Computed values

orthorhombic Na₃Ba₂SrAsSb₂ (Amm2) / WC / theoretical energy band gap: 0.8 eV
rhombohedral Ca₃BN₂I₃ (R32) / r2SCAN+rVV10 / theoretical energy band gap: 4.1 eV
Sn3Si4C3 (R3m), +3% biaxial strain in the (0001) plane, other dimensions held / mBEEF / theoretical energy band gap: 0.0 eV
rhombohedral thallium(I) iodate (R3m) / LDA / theoretical energy band gap: 2.9 eV
monoclinic Li₃Ce₂TiSe₆ (C2/m) / HSE06 / theoretical energy band gap: 2.0 eV
orthorhombic copper zinc silicon sulfide (Pmn2₁), +2.25% strain along the [001] axis, no transverse cell relaxation / LMBJ / theoretical energy band gap: 2.0 eV; vs observed: unstrained Cu2ZnSiS4 (orthorhombic, wurtzite-derived, Pmn21): band gap = 3.04 eV
B20 manganese monosilicide (P2₁3), +1% (110) biaxial strain / r2SCAN / theoretical energy band gap: 0.0 eV; vs observed: unstrained MnSi (P213): band gap = 0 eV (a metal, no gap)
Ba2Au2Sn (C2/c) / HSE06 / theoretical energy band gap: 0.0 eV
Cu11Mn13O32 (C2/m) / HSE06 / theoretical energy band gap: 0.0 eV
orthorhombic gallium dibromide (Pnna) / HSE06 / theoretical energy band gap: 3.7 eV
Mg7ZnO8 (Cmmm) / DD-r2SCANH / theoretical energy band gap: 7.1 eV
monoclinic VNi₆Ir₂ (C2/m) / r2SCAN / theoretical energy band gap: 0.0 eV
monoclinic HgSnGeAsP (Pm) / HSE06 / theoretical energy band gap: 0.0 eV
tetragonal V₂Co₃ (I4/mmm), under 16 GPa / PBEsol / theoretical energy band gap: 0.0 eV
tetragonal Cd₃BeTe₄ (I4̄2m) / HSEsol / theoretical energy band gap: 2.0 eV
monoclinic RbKAuAs (P2₁/m), -0.75% (010) biaxial strain / MS2 / theoretical energy band gap: 1.1 eV